r2SCAN+rVV10 predicts that UWO6 (space group P-1) has a magnetic moment per formula unit of 0.00 μB.
r²SCAN gives YMg2Fe9 (space group R-3m) a magnetic moment per formula unit of 22.03 μB.
r²SCAN gives Ni3Bi2S2 (space group Pmma) a magnetic moment per formula unit of 0.00 μB.
HSE predicts that RbMnBr3 (space group P63/mmc) (remark: not the ground state) has a magnetic moment per formula unit of 5.0 μB.
r²SCAN predicts that Zr6AlGe (space group Cm) (remark: the magnetic order is undecided) has a magnetic moment per formula unit of 0.00 μB.
HSE predicts that thiospinel MnCr2S4 has a magnetic moment per formula unit of 11.00 μB.
HSEsol gives Tl2CdO2 (space group R-3m) a magnetic moment per formula unit of 0.00 μB.
r2SCAN+rVV10 gives Ge4Te3S (space group Pmn2_1) a magnetic moment per formula unit of 0.00 μB.
r2SCAN+U+rVV10 predicts that Cu3B2O6 (space group Cmmm) has a magnetic moment per formula unit of 0.00 μB.
PW91 predicts that PdFe3 (space group C2/m) (remark: not the ground state) has a magnetic moment per formula unit of 0.00 μB.
vdW-DF-cx predicts that CePt (space group Cmcm) has a magnetic moment per formula unit of 0.55 μB.
r²SCAN predicts that Ba2LuNbO6 (space group Fm-3m) has a magnetic moment per formula unit of 0.00 μB.
r2SCANh gives Na5InTe3 (space group P2_1/c) a magnetic moment per formula unit of 0.00 μB.
HSE06+D3 predicts that (NSF3)15(NTeF3) (space group Cm) has a magnetic moment per formula unit of 0.00 μB.
r2SCAN+U predicts that Cu4VO4 (space group I-4m2) has a magnetic moment per formula unit of 0.00 μB.
r²SCAN predicts that BeSiP2 (space group Pna2_1) has a magnetic moment per formula unit of 0.00 μB.
GGA-PBEsol predicts that brannerite-type CuV2O6 (space group C2/m) (remark: not the ground state) has a magnetic moment per formula unit of 1.00 μB.
optB86b-vdW predicts that ZrCl (space group R-3m) has a magnetic moment per formula unit of 0.00 μB.
r²SCAN predicts that Li3ScIn4 (space group R-3m) has a magnetic moment per formula unit of 0.00 μB.
GGA-PBEsol predicts that CoPt4Ni (space group P4/mmm) has a magnetic moment per formula unit of 4.00 μB.
r²SCAN gives Hf2CN (space group R-3m) a magnetic moment per formula unit of 0.00 μB.
r²SCAN gives Hf2Cu5In (space group R-3m) a magnetic moment per formula unit of 0.00 μB.
r²SCAN gives CeCoSb3 (space group Pbcm) a magnetic moment per formula unit of 0.00 μB.
GGA-PBEsol predicts that TiTe (space group P4/nmm) has a magnetic moment per formula unit of 0.00 μB.